DFT results

## triclinic Te6Br2Cl2 (space group P-1)
r2SCAN+D4 results
magnetic moment per formula unit: 0.00 μB

## cubic TbCu2Tl (space group Fm-3m)
GGA-PBEsol results
remark: 4f moments left out
total spin moment per formula unit: 0.00 μB

## rock salt PuSb
HSE12s results
remark: other calculations of this phase find no net moment
magnetic moment: 5.09 μB per formula unit

## LuBi15Zr16O56 (space group R-3m)
r2SCAN meta-GGA results
total spin moment: 0.00 μB per formula unit

## rhombohedral MgTeF6 (space group R-3)
r2SCAN meta-GGA results
magnetic moment: 0.00 μB per formula unit

## tetragonal Cu4TiS4 (space group I-42m)
r2SCANh results
total spin moment: 0.00 μB per formula unit

## tetragonal ScMg2Cu (space group I4/mmm)
r2SCAN meta-GGA results
magnetic moment: 0.00 μB/formula unit

## orthorhombic CrTiZrN3 (space group Imm2)
r2SCAN meta-GGA results
remark: another spin order may be lower
total spin moment: 2.27 μB per formula unit

## tetragonal LuMoF6 (space group P4/m)
r2SCAN meta-GGA results
total magnetic moment per formula unit: 0.00 μB

## rhombohedral Zn3FeTi4O12 (space group R3)
r2SCAN meta-GGA results
remark: the magnetic order is undecided
total spin moment: 4.0 μB/formula unit

## tetragonal GdPt2Si2 (space group P4/nmm)
r2SCAN meta-GGA results
remark: other calculations of this phase find no net moment
magnetic moment: 7.16 μB/formula unit

## tetragonal ZrFe2Ge2 (space group I4/mmm)
r2SCAN meta-GGA results
remark: the magnetic order is undecided
net magnetic moment: 0.00 μB/formula unit

## tetragonal LaW2As5 (space group P4/mmm)
r2SCAN+rVV10 results
total magnetic moment: 0.00 μB/formula unit

## gamma′-AlNi3
GGA-PBE results
total spin moment: 0.58 μB per formula unit

## triclinic Ga2CrS4 (space group P-1)
r2SCAN+rVV10 results
net moment per formula unit: 0.00 μB

## CsReCl4 (space group C2/c)
r2SCAN+rVV10 results
magnetic moment: 0.00 μB/formula unit